Simulation summary

Calculations on a (20-21) slab of hexagonal HfNbInC (P6_3mc) with r2SCAN yield a surface energy of 1.96 J m⁻².

With r²SCAN+rVV10, we obtain for a (40-1) slab of monoclinic MoO2Cl (Cm) a surface energy of 0.15 J m⁻².

Calculations on a (11-20) slab of rhombohedral Fe2CoNi4 (R3m) (4.9 Å slab) with PBEsol yield a surface energy of 2.73 J m⁻².

Calculations on a (100) slab of orthorhombic CaBi2Ta2O9 (calcium bismuth tantalate) (Cmc2_1) with r2SCAN yield a surface energy of 0.84 J m⁻².